1. Na₂BaAg₂Sb₂ (R3̄m, rhombohedral): r2SCAN+SOC r2SCAN gap with the coupling 0.00 eV
2. BiAuO₂ (C2/m, monoclinic): r2SCAN+SOC r2SCAN gap with the coupling 1.01 eV
3. Y₃AlTe₆ (Cmc2₁, orthorhombic): r2SCAN+SOC r2SCAN gap with the coupling 1.21 eV
4. Rb₂MgZnF₆ (Fm3̄m, cubic): r2SCAN+SOC r2SCAN gap with the coupling 6.58 eV
5. YBS3O12 (C2/c): r2SCAN+SOC r2SCAN gap with the coupling 6.27 eV
6. Bi₂O₂(C₄O₄) (C2/m, monoclinic): r2SCAN+SOC r2SCAN gap with the coupling 2.42 eV
7. C10H24Br2GeP2 (C2/c): r2SCAN+SOC r2SCAN gap with the coupling 3.93 eV
8. C₁₃H₁₀Cl₂N₂O (C2/c, monoclinic): r2SCAN+SOC r2SCAN gap with the coupling 3.57 eV
9. Na₂Zn(CO₃)₂ (R3̄, rhombohedral): r2SCAN+SOC r2SCAN gap with the coupling 4.39 eV
10. Li₃CuO₂F₂ (Cmmm, orthorhombic): r2SCAN+SOC r2SCAN gap with the coupling 1.19 eV
11. LiSiBO₄ (I4̄, tetragonal): r2SCAN+SOC r2SCAN gap with the coupling 7.40 eV